Calculated properties

SnTiTl₄O₆ in P2₁/c / Boltzmann equation in r2SCAN+U / mean width of the phonons, as a share of their frequency, at 300 K by the Boltzmann equation in r2SCAN+U 9.28 %